According to PBEsol+DMFT, LaFe12 in I4/mmm has a largest paramagnetic-state d-shell local moment at long times of 1.889 μ_B, a largest instantaneous d-shell magnetic moment of 2.454 μ_B and a mass enhancement m*/m of 4.081. According to r2SCAN meta-GGA, Mn4GaAl3 in Pmmm has a resistivity–mean free path product along the worst axis of 29.6 ×10⁻¹⁶ Ω m². At the DFT (PBEsol) level, NaNi2In2 in C2/m (on the lattice of SrNi2In2) shows a mean nearest-neighbour distance of 2.603 angstrom and a mean distance between the sodium site and the 6 closest atoms of 3.109 angstrom. According to HSE06 hybrid DFT, Y2InGaC2O2 in P3m1 (1 + 1 superlattice) has a calculated Eg of 2.26 eV. According to PBE0, C4H6N2O4 in P-1 (at 1 GPa) has a calculated Eg of 5.39 eV. At the r2SCAN shifted to the HSE06 gap level, La15GdO24 in C2 shows a direct absorption onset at α = 1 μm⁻¹ of 5.25 eV, a calculated optical absorption onset relative to Eg of 0.29 eV, a direct absorption onset at α = 10 μm⁻¹ of 5.69 eV, an α at 589 nm (direct transitions only) of 0.00 per μm and an ideal solar cell efficiency for a 0.5 μm thick absorber with direct absorption only of 0.0 %. At the MACE-MPA-0 (machine-learned potential) level, Ba2Ag2SnAs in P-6m2 (remark: without LO-TO splitting) shows a highest-frequency Γ mode without LO–TO splitting of 142 cm⁻¹. At the PBEsol + spin-orbit coupling level, Sr7Bi3O2 in I4/mmm shows a resistivity at 300 K with current parallel to a of 71 μΩ-cm and a resistivity parallel to c at 300 K of 170 μΩ-cm. According to r2SCAN meta-GGA, Mg4Al3GaAs4O4 in P1 has a static εr of 11.5. According to BLYP, K3NaSn3Se8 in P4/nbm has a calculated Eg of 1.28 eV. When K3NaSn3Se8 (tetragonal) is measured, the band gap is 2.2 eV. At the r2SCAN+rVV10 level, a LaTe (100) [Fm-3m]/Al (100) [Fm-3m] stack shows a work of interfacial separation of 1.24 J m⁻², a minimum atom–atom distance between film and substrate of 3.08 angstrom and a contact potential difference Φ(LaTe) − Φ(Al) of -1.48 eV. According to r2SCAN meta-GGA, IrAuSn4 in P4/mmm has an occupation n_5p per Sn atom of 2.5 and a centre of gravity of the occupied Sn 5p states with respect to the Fermi energy of -4.01 eV.